Computed values

PW91 predicts that Zr3WRu2Si3 in Amm2 has a conventional cell volume (18 atoms) of 293.9 Å³.
GGA-PBEsol gives Ag16SiGe in C2/m a volume of the unit cell of 595.3 Å³ and a number of formula units Z of 2.
r²SCAN predicts that Ba1 Cu1 La1 S3 in #63 has a volume of the unit cell (24 atoms) of 605.0 Å³.
r²SCAN predicts that As1 Cs2 O4 Rb1 in #44 has a cell volume (Z = 2) of 372.6 Å³.
HSE gives TaRhCo in P63/mmc a volume of the conventional unit cell of 80.94 Å³ and a number of atoms in the cell of 6.
r²SCAN+rVV10 gives Al4 Ge9 O26 Si1 in #2 a conventional cell volume of 356.8 Å³, a number of atoms in the cell of 40 and a volume per atom of 8.920 Å³.
HSE06+D3 predicts that MgSnP2 in I-42d has a unit cell volume of 383.4 Å³, a number of formula units Z of 4 and a volume per atom of 23.96 Å³.
GGA-PBEsol gives Fe4 Mn1 V1 in #187 (remark: doubtful) a unit-cell volume of 136.5 Å³ and a number of atoms in the cell of 12.
r²SCAN+D4 gives Au2InAlSe4 in I-4 a conventional cell volume (16 atoms) of 409.6 Å³.
GGA-PBEsol gives BaAg2S2 in I41/amd a unit cell volume (20 atoms) of 512.0 Å³.
r²SCAN+rVV10 gives CaInI3 in R3m a unit cell volume (hexagonal axes, Z = 3) of 690.7 Å³ and a volume per atom of 46.05 Å³.
GGA-PBEsol gives Ge1 In2 N4 Zn1 in #42 a unit cell volume (Z = 4) of 426.4 Å³.